1. Sm$_2$O$_2$(CO$_3$) (Cmcm, orthorhombic): r2SCAN meta-GGA volume of the unit cell 415.4 Å³, number of atoms in the cell 32, volume per atom 12.98 Å³
2. TaIrCo$_2$ (P4/mmm, tetragonal): SevenNet-0 (machine-learned potential) cell volume V 52.54 Å³, number of atoms in the cell 4
3. CuAsSe (Pbcn): r2SCAN+rVV10 cell volume 1518 Å³, number of formula units Z 24
4. BaTi$_3$N$_4$ (P4/nmm, tetragonal): r2SCAN meta-GGA volume of the conventional unit cell (16 atoms) 208.6 Å³
5. Ta$_2$NbIr$_3$Ga$_3$ (Ama2, orthorhombic): GGA-PBEsol volume of the unit cell 548.3 Å³, number of formula units Z 4
6. β-Ga$_2$Se$_3$: r2SCAN meta-GGA cell volume (20 atoms) 504.4 Å³, volume per atom 25.22 Å³
7. Ta2PtAl3 (P63/mmc): BEEF-vdW volume of the unit cell 188.1 Å³, number of atoms in the cell 12
8. Ca$_2$ScAgTe$_4$ (P2/m, monoclinic): PET-OMAD-S (machine-learned potential) unit cell volume (8 atoms) 225.5 Å³, volume per atom 28.19 Å³
9. WMo$_2$AlN$_4$ (P3m1, trigonal): GGA-PBEsol cell volume (Z = 1) 90.21 Å³
10. Ga4AlAs5 (I-4): GGA-PBEsol volume of the unit cell 460.3 Å³, number of formula units Z 2, volume per atom 23.02 Å³
11. CdMg$_2$OTe$_2$ (C222, orthorhombic): r2SCAN meta-GGA unit cell volume 275.1 Å³, number of atoms in the cell 12
12. Sn6SSe3Te2 (P3m1): MACE-MPA-0 (machine-learned potential) conventional cell volume (Z = 1) 349.4 Å³
13. PbZn4S5 (I-4m2): r2SCAN meta-GGA cell volume V (20 atoms) 441.2 Å³
14. Zr$_4$Ir$_4$SiGe$_3$ (Pm, monoclinic): r2SCAN+rVV10 unit cell volume (12 atoms) 197.6 Å³, volume per atom 16.47 Å³
15. Co$_2$Sn$_5$ (C2/c, monoclinic): r2SCAN meta-GGA conventional cell volume 558.6 Å³, number of atoms in the cell 28
16. YSiGe (P6$_3$/mmc, hexagonal): r2SCAN meta-GGA cell volume (Z = 2) 122.3 Å³, volume per atom 20.39 Å³